hexagonal Mo$_2$Fe$_3$Si (P6$_3$/mmc) | r²SCAN | shear modulus: 124 GPa | Young's modulus: 312 GPa | Poisson ratio: 0.26 | density: 8.44 g/cm³ | hydrostatic bulk modulus: 217 GPa | universal anisotropy index: 0.06
rhombohedral Mn$_2$PtAuSb$_2$ (R3m) | r²SCAN | shear modulus: 30.9 GPa | Young's modulus: 84.3 GPa | Poisson ratio: 0.36 | density: 9.82 g/cm³ | hydrostatic bulk modulus: 102 GPa | universal anisotropy index: 0.63
orthorhombic CaCoRh$_2$O$_5$ (Cmcm) | r2SCAN+U | shear modulus: 65 GPa | Young's modulus: 175 GPa
orthorhombic Ni$_4$AlGe (Pmc2$_1$) | r²SCAN | shear modulus: 73.5 GPa | Young's modulus: 196 GPa | Poisson ratio: 0.33 | density: 8.17 g/cm³ | hydrostatic bulk modulus: 192 GPa | universal anisotropy index: 0.67
tetragonal RbNa$_2$AsS$_4$ (I$\bar{4}$2m) | r2SCAN+rVV10 | shear modulus: 9.8 GPa | Young's modulus: 26.1 GPa | Poisson ratio: 0.33 | density: 2.64 g/cm³ | hydrostatic bulk modulus: 24.1 GPa | universal anisotropy index: 1.2
orthorhombic SrSc$_4$O$_6$ (Cmcm) | r²SCAN | shear modulus: 86 GPa | Young's modulus: 219 GPa
monoclinic Ba$_2$CaAl$_2$P$_4$ (C2/m) | r2SCAN+rVV10 | shear modulus: 32.4 GPa | Young's modulus: 80.6 GPa | Poisson ratio: 0.24 | density: 3.67 g/cm³ | hydrostatic bulk modulus: 51.9 GPa | universal anisotropy index: 0.31
monoclinic Mn$_2$N (C2/m) | r²SCAN | shear modulus: 98.8 GPa | Young's modulus: 226 GPa | Poisson ratio: 0.15 | density: 6.21 g/cm³ | hydrostatic bulk modulus: 106 GPa | universal anisotropy index: 0.18; vs experiment: Mn2N (phase not stated): density = 6.51 g/cm³ (X-ray)
orthorhombic Ti$_3$SnO (Cmcm) | r²SCAN | shear modulus: 48 GPa | Young's modulus: 130 GPa
orthorhombic PtSb$_2$ (Pnnm) | r²SCAN | shear modulus: 58.7 GPa | Young's modulus: 150 GPa | Poisson ratio: 0.28 | density: 10.2 g/cm³ | hydrostatic bulk modulus: 112 GPa | universal anisotropy index: 0.67; vs experiment: PtSb2 (Pa-3): density = 10.964 g/cm³ (300 K)
Mo4Fe2C (Fd-3m) | r²SCAN | shear modulus: 121 GPa | Young's modulus: 315 GPa | Poisson ratio: 0.30 | density: 9.24 g/cm³ | hydrostatic bulk modulus: 259 GPa | universal anisotropy index: 0.04
orthorhombic LaNi$_4$Ge (Cmmm) | r²SCAN | shear modulus: 53.9 GPa | Young's modulus: 144 GPa | Poisson ratio: 0.33 | density: 8.50 g/cm³ | hydrostatic bulk modulus: 142 GPa | universal anisotropy index: 0.45
tetragonal Ca$_5$Au$_3$ (I4/mcm) | r²SCAN | shear modulus: 15.6 GPa | Young's modulus: 41.6 GPa | Poisson ratio: 0.33 | density: 5.92 g/cm³ | hydrostatic bulk modulus: 41.2 GPa | universal anisotropy index: 0.36
tetragonal SiB$_{24}$C (P$\bar{4}$n2) | r²SCAN | shear modulus: 215 GPa | Young's modulus: 480 GPa
tetragonal InAlSb$_2$ (I$\bar{4}$2d) | r2SCAN+rVV10 | shear modulus: 27 GPa | Young's modulus: 69 GPa
Rb3W2Si2N8 (P-4m2) | r²SCAN | shear modulus: 43 GPa | Young's modulus: 116 GPa
orthorhombic ScSn (Cmcm) | r²SCAN | shear modulus: 33 GPa | Young's modulus: 86 GPa
monoclinic La$_5$S$_6$ (C2/m) | r2SCAN+rVV10 | shear modulus: 34.4 GPa | Young's modulus: 88.1 GPa | Poisson ratio: 0.28 | density: 4.89 g/cm³ | hydrostatic bulk modulus: 66.8 GPa | universal anisotropy index: 1.7
triclinic V$_2$W$_4$Mo (P1) | r²SCAN | shear modulus: 117 GPa | Young's modulus: 309 GPa | Poisson ratio: 0.31 | density: 14.7 g/cm³ | hydrostatic bulk modulus: 278 GPa | universal anisotropy index: 0.20
tetragonal TiNbGa$_2$ (P4/mmm) | r²SCAN | shear modulus: 67.2 GPa | Young's modulus: 174 GPa | Poisson ratio: 0.30 | density: 7.35 g/cm³ | hydrostatic bulk modulus: 144 GPa | universal anisotropy index: 2.3
cubic Ta$_6$MnGa (Pm$\bar{3}$) | r²SCAN | shear modulus: 105 GPa | Young's modulus: 265 GPa | Poisson ratio: 0.26 | density: 14.7 g/cm³ | hydrostatic bulk modulus: 184 GPa | universal anisotropy index: 0.23
Pa3SbN4 (P4/mmm) | r²SCAN | shear modulus: 62 GPa | Young's modulus: 163 GPa
triclinic Zn$_3$(PO$_4$)$_2$ (P$\bar{1}$) | r²SCAN | shear modulus: 40 GPa | Young's modulus: 105 GPa
ScZr4Te8 (R-3m) | r2SCAN+rVV10 | shear modulus: 31.4 GPa | Young's modulus: 77.4 GPa | Poisson ratio: 0.23 | density: 6.25 g/cm³ | hydrostatic bulk modulus: 47.7 GPa | universal anisotropy index: 0.48
Al8Si (I4/mmm) | r²SCAN | shear modulus: 37.5 GPa | Young's modulus: 99.3 GPa | Poisson ratio: 0.32 | density: 2.88 g/cm³ | hydrostatic bulk modulus: 93.4 GPa | universal anisotropy index: 0.11
orthorhombic Sb$_4$Se$_3$ (Pnma) | r2SCAN+D4 | shear modulus: 6 GPa | Young's modulus: 15 GPa
tetragonal LiSiBO$_4$ (I$\bar{4}$) | r2SCAN+rVV10 | shear modulus: 77 GPa | Young's modulus: 185 GPa
Ba3AlAs3 (Cmce) | r2SCAN+rVV10 | shear modulus: 20 GPa | Young's modulus: 52 GPa
orthorhombic Co$_3$Ir (Cmmm) | r²SCAN | shear modulus: 111 GPa | Young's modulus: 285 GPa | Poisson ratio: 0.28 | density: 12.7 g/cm³ | hydrostatic bulk modulus: 213 GPa | universal anisotropy index: 1.1
orthorhombic Mn$_2$NiPd$_6$ (Fmmm) | r²SCAN | shear modulus: 57.4 GPa | Young's modulus: 154 GPa | Poisson ratio: 0.34 | density: 10.4 g/cm³ | hydrostatic bulk modulus: 159 GPa | universal anisotropy index: 1.7
rhombohedral Y$_3$HfFe$_8$ (R3m) | r²SCAN | shear modulus: 49.3 GPa | Young's modulus: 129 GPa | Poisson ratio: 0.31 | density: 7.71 g/cm³ | hydrostatic bulk modulus: 113 GPa | universal anisotropy index: 0.21
CaRu2B2 (I4/mmm) | r²SCAN | shear modulus: 48.4 GPa | Young's modulus: 126 GPa | Poisson ratio: 0.30 | density: 5.65 g/cm³ | hydrostatic bulk modulus: 93.8 GPa | universal anisotropy index: 5.1